First-principles data

When Ti5C2N [R-3m] is calculated with r2SCAN meta-GGA, the cell volume V (hexagonal axes, 24 atoms) is 294.2 Å³.
We ran SCAN on tetragonal AgAl2CuTe4 [I-42m] and found that its conventional cell volume (Z = 2) is 455.9 Å³.
When monoclinic B2O10Pb4S [P21/c] is calculated with DFT-LDA, the unit cell volume is 943.8 Å³, the number of atoms in the cell is 68 and the volume per atom is 13.88 Å³.
We ran DFT (PBEsol) on rhombohedral H4P3Ra4Sb [R3m] and found that its volume of the unit cell (hexagonal axes) is 984.6 Å³ and its number of formula units Z is 3.